{"formula": "TiNbMo2", "sg": "P2/m", "xc": "GGA-PBEsol", "mean distance from the Ti site to its 8 nearest neighbours [Å]": 2.741}